First-principles data

Calculations on CsAgAsCl6 (No. 5) ([001] axis strained uniaxially by +1%) with r2SCAN+SOC yield an atomic volume of 34 A^3/atom.